Crystal  Symmetry  Theory  Result
Ni3ScO6  No. 148  DFT (r2SCAN)  unit cell volume (hexagonal axes, Z = 3) 279.9 Å³
SrFCl  No. 194  DFT-PBEsol  unit cell volume (Z = 2) 121.0 Å³
NaCl-type HfC  -  MACE-MPA-0 (machine-learned potential)  unit cell volume 100.6 Å³; number of atoms in the cell 8
CaAuInGa  No. 38  DFT (r2SCAN)  unit cell volume 345.6 Å³; number of atoms in the cell 16
Mn2FeCo  No. 123  DFT-PBEsol  unit cell volume 43.31 Å³; number of formula units Z 1
Sb2Se2Te  R3m  DFT (LDA)  unit cell volume (hexagonal axes, 15 atoms) 410.4 Å³; volume per atom 27.36 Å³
CaCo2Zn2  No. 139  DFT (r2SCAN)  unit cell volume (10 atoms) 166.1 Å³
Sr2Co2GeSi  No. 99  DFT-PBEsol  unit cell volume 134.1 Å³; number of formula units Z 1
Rb2AgTaSe4  No. 70  r²SCAN+rVV10  unit cell volume (64 atoms) 2027 Å³
Sr2PdSn2  No. 12  DFT (r2SCAN)  unit cell volume 579.2 Å³; number of atoms in the cell 20
RbAl3C5  No. 38  DFT-PBEsol  unit cell volume (18 atoms) 380.6 Å³; volume per atom 21.14 Å³
MgInPTe  Pmn21  HSEsol  unit cell volume 228.9 Å³; number of formula units Z 2
TlLuF4  R-3m  DFT-PBE  unit cell volume (hexagonal axes) 310.7 Å³; number of formula units Z 3; volume per atom 17.26 Å³
MgCu5  No. 12  DFT (r2SCAN)  unit cell volume 148.8 Å³; number of atoms in the cell 12
Mn3H13P7O17  P1  r²SCAN+U+rVV10  unit cell volume 1044 Å³; number of formula units Z 2
Zr2TiAuO  No. 123  DFT (r2SCAN)  unit cell volume (5 atoms) 81.55 Å³